Ga4Al2Sn (space group P-1, triclinic) by r2SCAN → states at the Fermi level per eV per atom of its element (Ga 4s) 0.089, states at the Fermi level per eV per atom of its element (Ga 4p) 0.26, states at the Fermi level per eV per atom of its element (Al 3p) 0.21, states at the Fermi level per eV per atom of its element (Sn 5s) 0.091, states at the Fermi level per eV per atom of its element (Sn 5p) 0.38
W2SeS3 (space group Pm), F on Se's site by r²SCAN+rVV10 with HSE06 band edges → unpaired electrons (charge +1) 0.00, unpaired electrons (charge 0) 1, unpaired electrons (charge -1) 0.00
C9H14Cl4 (space group P-1) by r²SCAN+rVV10 → energy above hull 100 meV/atom, cohesive energy 4.18 eV/atom, density 1.63 g/cm³
ZnH2C4O4 (space group C2/c, monoclinic), vanadium dopant on a C site by the study of a defect (r²SCAN, along one configuration coordinate) → width of the defect's emission band at half its height, at 300 K 0.57 eV, defect's Huang-Rhys factor 8.2
CaY3Ag4 (space group P4/mmm) by r2SCAN → mean Bader basin volume (Ca) 14.5 Å³, mean Bader basin volume (Y) 17.4 Å³, mean Bader basin volume (Ag) 31.3 Å³
amorphous Si0.91Y0.09O1.955 by a learned potential → density 2.419 g/cm³, number density 66.409 atoms/nm³, mean coordination of the cations 4.164
Nb7VO20 (space group Immm, orthorhombic), nonmagnetic calculation by r2SCAN → formation energy -2.83 eV/atom
amorphous Ge23Se71Si6 by r²SCAN+rVV10 (remark: a learned potential made the glass; this method failed its lab check; its conductivities tend to be low) → Allen-Feldman thermal conductivity (100 K) 0.121 W/(m K), Allen-Feldman thermal conductivity (150 K) 0.130 W/(m K), Allen-Feldman thermal conductivity (200 K) 0.134 W/(m K), Allen-Feldman thermal conductivity (250 K) 0.136 W/(m K), Allen-Feldman thermal conductivity (400 K) 0.138 W/(m K), Allen-Feldman thermal conductivity (500 K) 0.139 W/(m K)
Cu2P7 (space group C2/m), Ti on P's site by r²SCAN, against HSE06's band edges → defect's donor level, below the conduction-band bottom 1.27 eV, defect's acceptor level, above the valence-band top 0.95 eV, defect's deepest level, from the nearer band edge 0.34 eV
(1 0 0) MnIr2 surface (space group Cm, monoclinic), outermost layer Mn, subsurface Ir and, on the other side, outermost layer Ir, subsurface Mn by r2SCAN → mean surface energy 2.54 J/m², mean tensile surface stress averaged over directions 3.1 N/m
Fe2Sn(PO4)3 (space group R-3c, rhombohedral) by r²SCAN+U → distance to the next valence band of its spin 1.75 eV
CuNiTe3 (space group Cmc21, orthorhombic) by r2SCAN → field gradient Vzz (Cu) 1.25 ×10²¹ V/m², field gradient's asymmetry (Cu) 0.62, quadrupole coupling size (Cu) 6.67 MHz, highest NQR line (Cu) 3.54 MHz, field gradient Vzz (Ni) 1.47 ×10²¹ V/m², field gradient's asymmetry (Ni) 0.45
MnRh4ZnGa2 (space group P4/mmm, tetragonal) by r²SCAN+SOC → orbital moments (spins along b, Rh) -0.007 μB, orbital moments (spins along c, Rh) -0.004 μB
CdZnTe2 (space group Cm, monoclinic), Te-on-Zn antisite, on the 2a site, fractional coordinates 0.75, 0, 0.42 by r²SCAN+rVV10 with HSE06 band edges → transition level above valence band (+2/+1) 0.04 eV, transition level below conduction band (+2/+1) 1.80 eV, transition level above valence band (+1/0) 0.40 eV, transition level below conduction band (+1/0) 1.44 eV, transition level above valence band (0/-1) 0.95 eV, transition level below conduction band (0/-1) 0.89 eV
Mg4Ni2In3 (space group C2/m) by r2SCAN → electrons per atom (filled shells, Ni 3d) 9.0, band centre from the Fermi level (filled shells, Ni 3d) -1.73 eV, electrons per atom (filled shells, In 5s) 1.4, band centre from the Fermi level (filled shells, In 5s) -5.90 eV, electrons per atom (filled shells, In 5p) 3.0, band centre from the Fermi level (filled shells, In 5p) -2.92 eV
Rb2CaSe2 (space group Ibam, orthorhombic) by r²SCAN+rVV10 shifted to the HSE06 gap → refractive index at 589 nm (along a) 1.98, refractive index at 589 nm (along b) 1.93, refractive index at 589 nm (along c) 2.00
Be2HgZnSe4 (space group Cm, monoclinic) by MACE-MPA-0 (machine-learned potential) → lowest optical phonon at the zone centre (negative if imaginary) 34.53 cm⁻¹
CaGa2S3Se (space group P1, triclinic) by HSE06 → bulk modulus 28 GPa
Pd2Au3In (space group Fddd, orthorhombic) by r2SCAN → formation energy -0.27 eV/atom
KIrSi (space group P4/nmm) by r²SCAN+rVV10 → volume 23.1 Å³/atom
Fe8Ni (space group I4/mmm, tetragonal) by PBEsol → resistivity at 300 K (a) 9.9 μΩ cm, resistivity at 300 K (c) 9.1 μΩ cm
(0 0 1) Ti3WB4 surface (space group Pm, monoclinic), outermost layer a half layer of Ti, subsurface Ti, B, B and W by r2SCAN → work function 3.77 eV
CsZnPO4 (space group Pnma) by r2SCAN → calculated least direct gap 4.78 eV
Ca3Ge3V2O12 (space group P-1) by r²SCAN+U → energy above hull 0.0 meV/atom, density 4.47 g/cm³
AcSbOS2 (space group P4/nmm, tetragonal) by r²SCAN+rVV10 → volume 23.0 Å³/atom
Sr2ZnBiSb (space group Cmc21, orthorhombic), calculated at 600 K by r²SCAN+rVV10 → cubic forces at classical thermal displacements percent of harmonic 28, four phonon percent of heat carrying phonons scattering 17, tunnelling percent of conductivity 28
Y2PtGa (space group P4/mmm, tetragonal) by r2SCAN → states at the Fermi level 0.46 per eV per atom
Cs2Mg3SiAs4 (space group C222, orthorhombic) by r²SCAN+rVV10 → field gradient Vzz (As) 17.5 ×10²¹ V/m², field gradient's asymmetry (As) 0.36, quadrupole coupling size (As) 132 MHz, highest NQR line (As) 67.3 MHz
Sr2MnNbO6 (space group C2/m, monoclinic) by r²SCAN+U → largest spin moment within a sphere 3.30 μB
LiScUSe4 (space group Imma, orthorhombic) by r²SCAN+rVV10 shifted to the HSE06 gap → calculated onset above band gap 0.01 eV, onset of direct absorption at 10 per μm 2.37 eV, direct absorption at 589 nm 2.0 per μm, efficiency of an ideal solar cell 0.5 μm thick by direct absorption 20.2 %
Fe2Pt (space group C2/m, monoclinic) by r2SCAN → site moments (Pt) 0.40 μB
LaRhZn3 (space group P21/m, monoclinic) by r2SCAN → electrons per atom (filled shells, Zn 3d) 10, band centre from the Fermi level (filled shells, Zn 3d) -7.43 eV